Computed values

[r2SCAN+rVV10] V3O6(AsO4) (space group P-4m2, No. 115): magnetic moment per formula unit = 0.00 μB
[r²SCAN] Si16BC14N (space group Pmm2, No. 25): total spin moment = 0.00 μB per formula unit
[AM05] TaRuCoCu (space group Pmmm, No. 47) (remark: other calculations of this phase find no net moment): magnetic moment = 0.58 μB/formula unit
[PBE] ScHfCr4 (space group P-3m1, No. 164): net moment = 0.00 μB/formula unit
[r²SCAN] MgAs2O6 (space group C2/c): net moment = 0.00 μB/formula unit
[r²SCAN] Ni3Si2 (space group P2_1/m, No. 11): total magnetic moment = 0.00 μB/formula unit
[r²SCAN] Mn3Fe (space group Pmmm, No. 47): net moment = 5.6 μB/formula unit
[r²SCAN] LaCu2Ga (space group P63/mmc): magnetic moment = 0.22 μB/formula unit
[r²SCAN] Li7BaCo10Al12 (space group Amm2, No. 38): net moment = 0.00 μB/formula unit
[r²SCAN] CoAu3Zn4 (space group P4/mmm, No. 123): magnetic moment = 0.00 μB per formula unit
[r²SCAN] TlSr2SbO6 (space group R-3, No. 148): total magnetic moment = 0.00 μB/formula unit
[r2SCAN+rVV10] PbThF6 (space group P321, No. 150): net moment = 0.00 μB/formula unit